Simulation summary

## ordered Ga0.25Al0.75P [P-43m, cubic], bands: r2scan, direction: fastest, kelvin: 300, field: 100, length: 50
Monte Carlo on r2SCAN's valleys results
longitudinal electron mobility (∥ E, Monte Carlo): 260 cm²/(V s)